DFT results

Within MS-PBEl, the (11-20) surface of PtAuAg2 (P-6m2) (7.0 Å film) is found to have an electron work function of 4.43 eV.

Within DFT (PBEsol), a (110)-oriented surface of MgAgSn (F$\bar{4}$3m) (13.7 Å thick film) is found to have an electron work function of 4.28 eV.

Within r2SCAN meta-GGA, a (11$\bar{2}$0)-oriented surface of PtAu$_3$ (P$\bar{6}$m2) (7.0 Å thick film) is found to have an electron work function of 5.11 eV.

A (001)-oriented surface of Y$_3$Cu$_4$Sn$_4$ (Immm) (terminated by a half layer of Y, with 2 Cu beneath) was studied in r2SCAN meta-GGA, where its electron work function equals 3.41 eV.

A (10$\bar{1}$)-oriented surface of La$_4$GeSb$_2$Se (P2/m) (La-terminated, with SbSe beneath) was studied in r2SCAN+rVV10, where its electron work function equals 3.24 eV.

A (101)-oriented surface of ordered MnGe$_{0.5}$Si$_{0.5}$ (P2$_1$) was studied in r2SCAN meta-GGA, where its electron work function equals 4.79 eV.

A (10$\bar{1}$0) surface slab of Y$_3$Rh$_2$Au$_3$ (slab thickness of about 12 Å, indexed in the ordered cell, Rh atoms nearest the surface replaced with Co) was studied in HISS, where its electron work function equals 3.29 eV.

A (101)-oriented surface of tetragonal pentatantalum trisilicide (Si-terminated, with Ta beneath) was studied in r2SCAN meta-GGA, where its electron work function equals 4.44 eV.

An atomically thin sheet of MoReS$_3$Se (Cm) (3 monolayers) was studied in rVV10 (remark: doubtful), where its electron work function equals 4.38 eV.

A (112)-oriented surface of FeB (iron monoboride) (I4$_1$/amd) (B-terminated, with Fe beneath) was studied in r2SCAN meta-GGA, where its electron work function equals 5.03 eV. In the lab, FeB (Pnma) shows a work function of 3.6 eV.

Within SOGGA, the (101) surface of Sr3Au2Sn (P4/mmm) (10.8 Å film) is found to have an electron work function of 3.09 eV.

Within r2SCAN meta-GGA, a (010)-oriented surface of RhCuGa$_2$ (Cmme) (RhGa-terminated, with CuGa beneath) is found to have an electron work function of 4.62 eV.

A (001)-oriented surface of TcAl$_6$ (Cmcm) (terminated by a half layer of Al, with TcAl$_2$ beneath) was studied in r2SCAN meta-GGA, where its electron work function equals 4.58 eV.

Within r2SCAN meta-GGA, a (201)-oriented surface of Ti$_5$Pb$_3$ (Cmcm) is found to have an electron work function of 3.91 eV.

A (010)-oriented surface of Ba$_3$MgGe$_2$ (Ibam) (7.7 Å thick film) was studied in DFT (PBEsol), where its electron work function equals 1.92 eV.

A (001)-oriented surface of VCr$_8$ (I4/mmm) was studied in r2SCAN meta-GGA, where its electron work function equals 3.67 eV.